{"formula": "orthorhombic ordered Cd0.5Zn0.5Te", "sg": "No. 25", "xc": "PBEsol", "unit cell volume (4 atoms) [Å³]": 123.9}
{"formula": "tetragonal LiNaO", "sg": "No. 129", "xc": "PBEsol", "volume of the conventional unit cell (Z = 2) [Å³]": 60.42}
{"formula": "triclinic C5H7N11O6", "sg": "No. 2", "xc": "r2SCAN+rVV10", "volume of the conventional unit cell [Å³]": 551.0, "number of atoms in the cell": 58, "volume per atom [Å³]": 9.500}
{"formula": "orthorhombic Cs2KCr3H12", "sg": "No. 53", "xc": "r2SCAN", "cell volume (36 atoms) [Å³]": 496.4}